Calculated properties

According to DFT (r2SCAN), Cs2CdPbO4 (space group P1) has an energy relative to the P2/m order of 8.283 meV/atom. At the PET-OMAD-S (machine-learned potential) level, AgSn2InTe4 (space group Imma) (Imma order with 46% unlike pairs) shows an energy relative to the P2/m order of 0.145 meV/atom.